formula  symmetry  method  remark  result
MnNaH3  Pm-3m  SevenNet-0 (machine-learned potential)  not the ground state  cell volume V (Z = 1) 45.44 Å³
IrPtLaP2  I-4m2  PBEsol  -  cell volume V (Z = 2) 173.5 Å³
ScNbCN  P-6m2  PBEsol  -  cell volume V 88.52 Å³; number of formula units Z 2
TaNiGe  Pnma  LDA  -  cell volume V (12 atoms) 161.7 Å³; volume per atom 13.48 Å³
ZnTe  F-43m  LDA  -  cell volume V 222.6 Å³; number of formula units Z 4
Al3ScN4  Pm-3m  PET-MAD-S 1.6 (machine-learned potential)  -  cell volume V 73.12 Å³; number of formula units Z 1
Al2Os2Lu3Dy5  F-43m  r2SCAN  -  cell volume V 2364 Å³; number of atoms in the cell 96; volume per atom 24.62 Å³
ordered Sr0.75Ca1.25As  C2  N12-SX  -  cell volume V 705.5 Å³; number of atoms in the cell 24
RuCaSr2O6  P21/c  PBE  -  cell volume V 279.0 Å³; number of atoms in the cell 20
NiSmP  P63/mmc  r2SCAN  -  cell volume V (Z = 4) 211.9 Å³
Li3F2Cl  P-3m1  r2SCAN  -  cell volume V 63.99 Å³; number of atoms in the cell 6
Hf3ScGe4Sb4  Pmm2  r2SCAN  -  cell volume V (12 atoms) 250.0 Å³
TaLaBa2O6  R-3  vdW-DF2  -  cell volume V (hexagonal axes) 518.2 Å³; number of formula units Z 3
hexagonal perovskite Ta4Ba5O15  -  PBE  -  cell volume V (Z = 1) 353.3 Å³
Zr2Fe  I4/mcm  r2SCAN  -  cell volume V (12 atoms) 228.1 Å³
RuCl2F6  R-3  r²SCAN+D3(BJ)  doubtful  cell volume V (hexagonal axes) 431.9 Å³; number of formula units Z 3
Co2GeS4  I-42m  r2SCAN  -  cell volume V (14 atoms) 282.3 Å³
Ti4SiC2  P63/mmc  r2SCAN  -  cell volume V 182.4 Å³; number of atoms in the cell 14; volume per atom 13.03 Å³
FeLaGe2O7  P3121  r²SCAN+U  -  cell volume V (Z = 6) 912.8 Å³; volume per atom 13.83 Å³
Ni5Fe  Cmmm  r²SCAN+rVV10  -  cell volume V 127.3 Å³; number of atoms in the cell 12; volume per atom 10.61 Å³
WTiBiO6  C2  r²SCAN+U  -  cell volume V 466.9 Å³; number of atoms in the cell 36
SnAcRbS3  P21/m  r²SCAN+rVV10  -  cell volume V (12 atoms) 403.6 Å³; volume per atom 33.63 Å³
ErCsTe2  R-3m  HSE06  not the ground state  cell volume V (hexagonal axes, Z = 3) 469.9 Å³
Ru2GdSi2  I4/mmm  PBEsol  -  cell volume V 164.3 Å³; number of formula units Z 2
VTaC2  P63mc  LDA  -  cell volume V 93.69 Å³; number of formula units Z 2; volume per atom 11.71 Å³
ScCsO2  P63/mmc  HSE06  -  cell volume V 128.2 Å³; number of formula units Z 2; volume per atom 16.02 Å³
Sn3SiO8  Cmmm  PBE  -  cell volume V 272.5 Å³; number of formula units Z 2
ordered AlP0.2Sb0.8  R3m  HSE06  -  cell volume V (hexagonal axes) 823.9 Å³; number of atoms in the cell 30
ScThAs2  P4/mmm  PET-MAD-S 1.6 (machine-learned potential)  -  cell volume V (Z = 1) 98.35 Å³
La5ScSb3  I4/mmm  r2SCAN  -  cell volume V 1138 Å³; number of formula units Z 4; volume per atom 31.62 Å³
beta-Ti4Bi2O11  -  r²SCAN+SOC  -  cell volume V (Z = 2) 415.7 Å³
Hf4BaN6  Cmcm  r²SCAN+rVV10  -  cell volume V 590.9 Å³; number of formula units Z 4